Calculated properties

tetragonal Y2Ni5C3 (#127) by DFT (r2SCAN) -> unit-cell volume 254.2 Å³, number of formula units Z 2, volume per atom 12.71 Å³
orthorhombic Ni5In2 (#66) by PET-OMat-S (machine-learned potential) -> unit-cell volume (Z = 4) 381.8 Å³
HfSc2Au (P4/mmm) by PET-OMat-S (machine-learned potential) -> unit-cell volume (Z = 1) 85.70 Å³
Ti2PtNiSi2 (R3m) by DFT (r2SCAN) -> unit-cell volume (hexagonal axes) 280.2 Å³, number of atoms in the cell 18
tetragonal CaYSe2 (#123) by DFT (r2SCAN) -> unit-cell volume (4 atoms) 98.64 Å³, volume per atom 24.66 Å³
orthorhombic Ba3Ti2O7 (#42) by DFT (r2SCAN) -> unit-cell volume 691.1 Å³, number of atoms in the cell 48
padmaite (BiPdSe) by DFT (PBEsol) -> unit-cell volume (12 atoms) 264.8 Å³
tetragonal V4RuGa (#123) by DFT (r2SCAN) -> unit-cell volume 81.78 Å³, number of atoms in the cell 6
monoclinic KHF (#12) by SCAN+rVV10 -> unit-cell volume (Z = 4) 201.0 Å³
FeCoPd6 (P4/mmm) by DFT (r2SCAN) -> unit-cell volume 114.6 Å³, number of formula units Z 1
cubic ThSeS (#216) by HSE06+D3 -> unit-cell volume 304.8 Å³, number of atoms in the cell 12
cubic lanthanum dihydride by DFT (PBE) -> unit-cell volume 181.3 Å³, number of formula units Z 4
Mo6BGe2 (P-31m) by HISS -> unit-cell volume 146.8 Å³, number of formula units Z 1, volume per atom 16.31 Å³
MgLiAgTiSe4 (I-4) by hybrid DFT (HSE06) -> unit-cell volume (Z = 2) 406.8 Å³
orthorhombic Ta2NbCN2 (#38) by DFT-LDA -> unit-cell volume (12 atoms) 135.7 Å³
tetragonal Pb2SnTi3O9 (#123) by MACE-MPA-0 (machine-learned potential) -> unit-cell volume 187.2 Å³, number of formula units Z 1